- NASICON O12P3Ti2: HSE06 calculated band gap 0.00 eV
- Bi4Po3S3 (R3m): HSE06 calculated band gap 0.46 eV
- Co3NiPd4 (Pmm2), uniaxially strained by +1% along [010]: r²SCAN calculated band gap 0.00 eV
- GdO4Rb5 (Pmmn): HSE06 calculated band gap 3.04 eV
- BiPSc2Y2 (I4mm): r²SCAN calculated band gap 0.00 eV
- Co6Mo7 (R-3m), uniaxially strained by +1.5% along [1-100]: HSE06 calculated band gap 0.00 eV
- As2CaPd2 (P4/nmm): HSE06 calculated band gap 0.00 eV [experiment: As2CaPd2 (ThCr2Si2 type, collapsed tetragonal, I4/mmm): band gap 0 eV (a metal, no gap)]
- La3O7Rh (Cmcm): r²SCAN calculated band gap 0.05 eV